First-principles data

Ba3Pb2Br10 (space group Pnma)
functional: r2SCAN+rVV10
total magnetic moment per atom: 0.00 μB/atom

orthorhombic Cs$_2$HfP$_2$ (space group #72)
functional: r2SCAN+rVV10
total magnetic moment per atom: 0.00 μB/atom

MgInPTe (space group Cc)
functional: HSEsol
total magnetic moment per atom: 0.00 μB/atom

orthorhombic AgPbCuMn$_2$Te$_4$ (space group #42)
functional: DFT (r2SCAN)
total magnetic moment per atom: 0.00 μB/atom

rhombohedral RbAsF$_6$ (space group #148)
functional: r2SCAN+rVV10
total magnetic moment per atom: 0.00 μB/atom

Ba3Ir4Hg4 (space group I-43m)
functional: DFT (r2SCAN)
total magnetic moment per atom: 0.00 μB/atom

TlBiCl6 (space group C2/m)
functional: vdW-DF3-opt2
total magnetic moment per atom: 0.00 μB/atom

Li4PbO4 (space group C2/c)
functional: DFT (r2SCAN)
total magnetic moment per atom: 0.00 μB/atom

rock-salt LiBr (space group Fm-3m)
functional: DFT-PBE
total magnetic moment per atom: 0.00 μB/atom

tetragonal Fe$_2$SnS$_4$ (space group #79)
functional: DFT (r2SCAN)
total magnetic moment per atom: 0.00 μB/atom

orthorhombic NiSi$_2$ (space group #58)
functional: DFT (r2SCAN)
total magnetic moment per atom: 0.00 μB/atom

tetragonal YZn$_{12}$ (space group #139)
functional: DFT (r2SCAN)
total magnetic moment per atom: 0.00 μB/atom

triclinic Rb$_6$V$_{11}$O$_{28}$ (space group #1)
functional: r2SCAN+U
remark: the magnetic order is undecided
total magnetic moment per atom: 0.11 μB/atom

tetragonal BaCd$_2$Ge$_2$ (space group #139)
functional: r2SCAN+rVV10
total magnetic moment per atom: 0.00 μB/atom

trigonal Li$_8$Fe$_2$Pd$_9$ (space group #164)
functional: DFT (r2SCAN)
remark: the magnetic order is undecided
total magnetic moment per atom: 0.00 μB/atom

orthorhombic Tl$_2$U$_2$O$_7$ (space group #74)
functional: DFT (r2SCAN)
total magnetic moment per atom: 0.00 μB/atom

hexagonal H$_3$SI (space group #186)
functional: r2SCAN+D4
total magnetic moment per atom: 0.00 μB/atom

orthorhombic Cu$_3$PSe$_3$S (space group #31)
functional: r2SCAN+rVV10
total magnetic moment per atom: 0.00 μB/atom

monazite-type CaSeO$_4$
functional: DFT (r2SCAN)
total magnetic moment per atom: 0.00 μB/atom

rhombohedral NaHS (space group #160)
functional: r2SCAN+rVV10
total magnetic moment per atom: 0.00 μB/atom

orthorhombic MgAl$_2$O$_4$ (space group #51)
functional: DFT (r2SCAN)
total magnetic moment per atom: 0.00 μB/atom

tetragonal LiMg$_2$AlTe$_4$ (space group #82)
functional: HSEsol
total magnetic moment per atom: 0.00 μB/atom

cubic Cs$_2$TlGaH$_6$ (space group #225)
functional: DFT (r2SCAN)
total magnetic moment per atom: 0.00 μB/atom

trigonal W$_3$ReC$_3$ (space group #156)
functional: r2SCAN+rVV10
total magnetic moment per atom: 0.00 μB/atom

rhombohedral Mn$_2$InO$_4$ (space group #160)
functional: r2SCAN+U
total magnetic moment per atom: 0.00 μB/atom

1T-ZrS2 (space group P-3m1)
functional: DFT (r2SCAN)
total magnetic moment per atom: 0.00 μB/atom

SrNi2O2 (space group I41/amd)
functional: DFT (r2SCAN)
total magnetic moment per atom: 0.40 μB/atom

tetragonal MnCoRhP (space group #129)
functional: DFT (r2SCAN)
total magnetic moment per atom: 1.50 μB/atom

trigonal Cd$_3$Si$_8$C$_8$ (space group #164)
functional: DFT (r2SCAN)
total magnetic moment per atom: 0.00 μB/atom

Ba4FeCrO4(CO3)2 (space group P1)
functional: r2SCAN+U+rVV10
total magnetic moment per atom: 0.00 μB/atom

SrZnSi2O6 (space group I4/m)
functional: DFT-PBE
total magnetic moment per atom: 0.00 μB/atom

hexagonal Tl$_4$TaS$_4$I (space group #173)
functional: r2SCAN+rVV10
total magnetic moment per atom: 0.00 μB/atom